* SrFe$_2$P$_4$O$_{14}$ (space group P$\bar{1}$, #2), calculated at 600 K: r2SCAN+U lattice heat conductivity 1.6 W/m·K, k$_L$ (no isotope scattering) 1.6 W/m·K, lattice thermal conductivity at a grain size of 100 nm 1.5 W/m·K, phononic thermal diffusivity 0.56 mm²/s, constant-volume heat capacity 2.90 MJ/(m³ K), C$_v$-weighted anharmonic phonon linewidth as % of frequency 4.9
* chalcopyrite AlCuS$_2$ (space group I$\bar{4}$2d, #122), calculated at 300 K: r2SCAN meta-GGA lattice thermal conductivity (κ$_l$) along [100] 7.1 W/m·K, lattice thermal conductivity along [010] 7.1 W/m·K, phonon thermal conductivity parallel to c 6.8 W/m·K
* GaBeCuSe$_3$ (space group Cm, #8), calculated at 600 K: r2SCAN meta-GGA lattice thermal conductivity (κ$_l$) along [100] 4.5 W/m·K, lattice thermal conductivity along [010] 5.3 W/m·K, phonon thermal conductivity parallel to c 4.1 W/m·K
* VTaCu$_6$S$_8$ (space group P$\bar{4}$m2, #115), calculated at 300 K: r2SCAN meta-GGA lattice heat conductivity 5.5 W/m·K, k$_L$ (no isotope scattering) 5.5 W/m·K, lattice thermal conductivity at a grain size of 100 nm 2.5 W/m·K, phononic thermal diffusivity 3.0 mm²/s, constant-volume heat capacity 1.84 MJ/(m³ K), C$_v$-weighted anharmonic phonon linewidth as % of frequency 2.2
* ordered Hg$_{0.5}$Cd$_{0.5}$S (space group I$\bar{4}$2d, #122), calculated at 300 K: r2SCAN+rVV10 lattice thermal conductivity (κ$_l$) along [100] 0.65 W/m·K, lattice thermal conductivity along [010] 0.65 W/m·K, phonon thermal conductivity parallel to c 0.71 W/m·K
* ZnPSeS$_2$ (space group C2/m, #12), calculated at 300 K: r2SCAN+rVV10 lattice heat conductivity 1.2 W/m·K, k$_L$ (no isotope scattering) 1.2 W/m·K, lattice thermal conductivity at a grain size of 100 nm 0.91 W/m·K, phononic thermal diffusivity 0.70 mm²/s, constant-volume heat capacity 1.73 MJ/(m³ K), C$_v$-weighted anharmonic phonon linewidth as % of frequency 6.6
* scheelite-type KIO$_4$, calculated at 300 K: r2SCAN meta-GGA lattice heat conductivity 1.3 W/m·K, k$_L$ (no isotope scattering) 1.3 W/m·K, lattice thermal conductivity at a grain size of 100 nm 1.1 W/m·K, phononic thermal diffusivity 0.66 mm²/s, constant-volume heat capacity 1.90 MJ/(m³ K), C$_v$-weighted anharmonic phonon linewidth as % of frequency 4.0
* 1T-ZrSe$_2$ (space group P$\bar{3}$m1, #164), calculated at 600 K: r2SCAN+rVV10 lattice heat conductivity 3.8 W/m·K, k$_L$ (no isotope scattering) 3.9 W/m·K, lattice thermal conductivity at a grain size of 100 nm 2.7 W/m·K, phononic thermal diffusivity 2.4 mm²/s, constant-volume heat capacity 1.60 MJ/(m³ K), C$_v$-weighted anharmonic phonon linewidth as % of frequency 4.1
* AuF (space group P2$_1$/m, #11), calculated at 300 K: r2SCAN+rVV10 lattice thermal conductivity (κ$_l$) along [100] 2.3 W/m·K, lattice thermal conductivity along [010] 26 W/m·K, phonon thermal conductivity parallel to c 3.6 W/m·K
* PbK$_2$P$_4$O$_{12}$ (space group I$\bar{4}$, #82), calculated at 300 K: r2SCAN meta-GGA lattice heat conductivity 0.68 W/m·K, k$_L$ (no isotope scattering) 0.68 W/m·K, lattice thermal conductivity at a grain size of 100 nm 0.63 W/m·K, phononic thermal diffusivity 0.36 mm²/s, constant-volume heat capacity 1.87 MJ/(m³ K)
* ScSbSe3 (space group P21/m), at 600 K: r2SCAN+rVV10 lattice thermal conductivity (κ$_l$) along [100] 2.2 W/m·K, lattice thermal conductivity along [010] 3.1 W/m·K, phonon thermal conductivity parallel to c 0.59 W/m·K
* TaCu$_3$TeSe$_2$S (space group Cm, #8), calculated at 300 K: r2SCAN meta-GGA lattice heat conductivity 4.4 W/m·K, k$_L$ (no isotope scattering) 4.4 W/m·K, lattice thermal conductivity at a grain size of 100 nm 2.4 W/m·K, phononic thermal diffusivity 2.6 mm²/s, constant-volume heat capacity 1.69 MJ/(m³ K), C$_v$-weighted anharmonic phonon linewidth as % of frequency 2.0
* PdSe$_6$Br$_2$ (space group P$\bar{1}$, #2), calculated at 300 K: r2SCAN+rVV10 lattice thermal conductivity (κ$_l$) along [100] 0.71 W/m·K, lattice thermal conductivity along [010] 1.2 W/m·K, phonon thermal conductivity parallel to c 1.4 W/m·K
* NaNbO3 (space group R3c), at 300 K: r2SCAN meta-GGA lattice heat conductivity 3.8 W/m·K, k$_L$ (no isotope scattering) 3.8 W/m·K, lattice thermal conductivity at a grain size of 100 nm 3.3 W/m·K, phononic thermal diffusivity 1.4 mm²/s, constant-volume heat capacity 2.73 MJ/(m³ K), C$_v$-weighted anharmonic phonon linewidth as % of frequency 3.2
* GaCsS$_3$ (space group P2$_1$/c, #14), calculated at 300 K: r2SCAN+rVV10 lattice heat conductivity 0.57 W/m·K, k$_L$ (no isotope scattering) 0.58 W/m·K, lattice thermal conductivity at a grain size of 100 nm 0.51 W/m·K, phononic thermal diffusivity 0.43 mm²/s, constant-volume heat capacity 1.33 MJ/(m³ K), C$_v$-weighted anharmonic phonon linewidth as % of frequency 3.9
* Al$_3$Sr$_3$N$_5$ (space group P$\bar{1}$, #2), calculated at 600 K: r2SCAN meta-GGA lattice thermal conductivity (κ$_l$) along [100] 2.9 W/m·K, lattice thermal conductivity along [010] 2.8 W/m·K, phonon thermal conductivity parallel to c 3.2 W/m·K
* Cu$_3$As$_2$O$_8$ (space group P$\bar{1}$, #2), calculated at 300 K: r2SCAN meta-GGA lattice thermal conductivity (κ$_l$) along [100] 8.0 W/m·K, lattice thermal conductivity along [010] 4.2 W/m·K, phonon thermal conductivity parallel to c 7.5 W/m·K
* Al$_2$SrSe$_2$S$_2$ (space group Cccm, #66), calculated at 600 K: r2SCAN+rVV10 lattice thermal conductivity (κ$_l$) along [100] 2.2 W/m·K, lattice thermal conductivity along [010] 1.1 W/m·K, phonon thermal conductivity parallel to c 0.98 W/m·K
* BiTeO$_4$ (space group C2, #5), calculated at 300 K: r2SCAN meta-GGA lattice thermal conductivity (κ$_l$) along [100] 1.4 W/m·K, lattice thermal conductivity along [010] 0.84 W/m·K, phonon thermal conductivity parallel to c 1.0 W/m·K
* FeMg$_2$F$_6$ (space group P4$_2$/mnm, #136), calculated at 300 K: r2SCAN+U lattice heat conductivity 10 W/m·K, k$_L$ (no isotope scattering) 10 W/m·K, lattice thermal conductivity at a grain size of 100 nm 7.9 W/m·K, phononic thermal diffusivity 3.4 mm²/s, constant-volume heat capacity 3.03 MJ/(m³ K), C$_v$-weighted anharmonic phonon linewidth as % of frequency 1.6
* Ac$_2$GeCl$_2$ (space group P$\bar{3}$m1, #164), calculated at 600 K: r2SCAN+rVV10 lattice heat conductivity 1.3 W/m·K, k$_L$ (no isotope scattering) 1.3 W/m·K, lattice thermal conductivity at a grain size of 100 nm 0.98 W/m·K, phononic thermal diffusivity 1.0 mm²/s, constant-volume heat capacity 1.31 MJ/(m³ K), C$_v$-weighted anharmonic phonon linewidth as % of frequency 5.5
* GaGeMoO$_6$ (space group P4$_2$nm, #102), calculated at 600 K: r2SCAN+U lattice thermal conductivity (κ$_l$) along [100] 7.7 W/m·K, lattice thermal conductivity along [010] 7.7 W/m·K, phonon thermal conductivity parallel to c 8.3 W/m·K
* NdAsO$_4$ (space group I4$_1$/a, #88), calculated at 600 K: r2SCAN meta-GGA lattice thermal conductivity (κ$_l$) along [100] 4.7 W/m·K, lattice thermal conductivity along [010] 4.7 W/m·K, phonon thermal conductivity parallel to c 3.5 W/m·K
* Ca3MgMnO6 (space group R-3c), at 600 K: r2SCAN+U lattice thermal conductivity (κ$_l$) along [100] 3.2 W/m·K, lattice thermal conductivity along [010] 3.2 W/m·K, phonon thermal conductivity parallel to c 5.1 W/m·K